Q: What does r2SCAN meta-GGA give for La3Co4Ga4 (I-43m)?
A: The elastic modulus c11 is 132 GPa, the elastic modulus c12 is 52.0 GPa and the elastic modulus c44 is 43.2 GPa.

Task: estimate the r2SCAN meta-GGA result for the Be–vacancy complex (Be_Al–Vac_Al) in zinc-blende AlAs (F-43m) (remark: Be_Al–v_Al can rearrange into a lower defect).
Answer: minimum computed energy of the pair at 5.68 Å relative to the pair at its shortest separation (total charge -4) -0.35 eV

Q: What does r2SCAN meta-GGA give for Zn-site Se (Se_Zn) in hexagonal ZnTiO3 (site fraction 1/8)?
A: The unit-cell parameter a is 5.122 Å, the c is 13.96 Å, the mean distance between the dopant and its 6 nearest neighbours is 2.461 Å and the volumetric strain based on volume per atom is 2.105 %.

Q: What does DFT (PBEsol) give for AgRu (P4/mmm)?
A: The ΔHf is 0.66 eV/atom.